{"formula": "Sn2CoO5", "sg": "Cmcm", "case": "for T = 600 K", "xc": "r2SCAN+U", "frequency ω at which the normalized cumulative κ_L of 100 nm grains reaches 50% [cm^-1]": 73, "frequency ω at which the normalized cumulative κ_L of 100 nm grains reaches 90% [cm^-1]": 393}
{"formula": "IrSrGe", "sg": "P4/nmm", "xc": "r2SCAN+rVV10", "Re(ε) at 633 nm": 4.4, "optical dielectric constant (imaginary part, 633 nm)": 15}
{"formula": "Al8Cu4YSi", "sg": "I4/mmm", "xc": "DFT (r2SCAN)", "remark": "metallic, and in good metals electrons carry most of the heat", "ratio of bulk to shear moduli (K/G)": 1.53, "longitudinal sound velocity [km s⁻¹]": 6.86, "S-wave velocity V_S [km s⁻¹]": 4.05, "average acoustic velocity [km s⁻¹]": 4.49, "Θ_D [K]": 528, "minimum lattice thermal conductivity [W m-1 K-1]": 1.3}
{"formula": "Nb2Se2IBr", "sg": "Imm2", "xc": "r2SCAN+rVV10", "size of the Br NMR quadrupolar coupling C_Q [MHz]": 103, "highest ν_NQR(Br) [MHz]": 51.4}
{"formula": "RhF4", "sg": "Fdd2", "case": "for T = 300 K", "xc": "DFT (r2SCAN)", "median heat-carrier speed in the least thermally conductive direction [km s⁻¹]": 1.5, "median phonon lifetime (heat-carrying modes, minimum-κ direction) [ps]": 18}
{"formula": "FeCo2F6", "sg": "C2/m", "xc": "r2SCAN+U", "shortest Co–F bond length [Å]": 2.03, "shortest Fe–F bond length [Å]": 2.04}
{"formula": "Ag2BaSiTe2Se2", "sg": "C2", "xc": "r2SCAN+rVV10", "electron effective mass m* along a direction tilted 9° from the reciprocal axis a* [mₑ]": 0.33, "electron effective mass at 9° from the c axis [mₑ]": 0.46, "m_e*[010] [mₑ]": 0.50}
{"formula": "MnHg2F6", "sg": "P-1", "xc": "r2SCAN+U+rVV10", "mean atomic volume [Å^3/atom]": 14}